Calculated properties

When chalcopyrite CuBS₂ is calculated with a search for surface states (r2SCAN), the computed intrusion of empty surface bands into the bulk gap is 0.36 eV, the computed in-gap extent of occupied surface states above the bulk VBM is 0.00 eV and the computed portion of the bandgap spanned by surface states is 0.36 eV.